DFT results

## ScV3B8 (space group P6/mmm)
DFT (r2SCAN) results
unit cell volume: 99.00 Å³
number of formula units Z: 1
volume per atom: 8.250 Å³

## BaO6 (space group C2/c)
SOGGA results
unit cell volume: 409.9 Å³
number of atoms in the cell: 28